Computed values

| crystal | symmetry | theory | result |
|---|---|---|---|
| YV$_6$Sn$_2$Ge$_4$ | P6/mmm | r²SCAN | states at the Fermi level per eV per atom of its element (Y 4d) 0.16; states at the Fermi level per eV per atom of its element (V 3d) 0.42; states at the Fermi level per eV per atom of its element (Sn 5s) 0.020; states at the Fermi level per eV per atom of its element (Sn 5p) 0.039; states at the Fermi level per eV per atom of its element (Ge 4s) 0.008; states at the Fermi level per eV per atom of its element (Ge 4p) 0.12 |
| Sr$_4$PdZn | C2/c | r²SCAN | states at the Fermi level per eV per atom of its element (Sr 4d) 0.73; states at the Fermi level per eV per atom of its element (Pd 4d) 0.079; states at the Fermi level per eV per atom of its element (Zn 3d) 0.005 |
| Mn$_2$Pd$_8$Pt | C2/m | r²SCAN | states at the Fermi level per eV per atom of its element (Mn 3d) 0.18; states at the Fermi level per eV per atom of its element (Pd 4d) 0.93; states at the Fermi level per eV per atom of its element (Pt 5d) 1.54 |
| La$_3$Y$_4$ | I4/mmm | r²SCAN | states at the Fermi level per eV per atom of its element (La 5d) 0.80; states at the Fermi level per eV per atom of its element (La 4f) 0.093; states at the Fermi level per eV per atom of its element (Y 4d) 0.81 |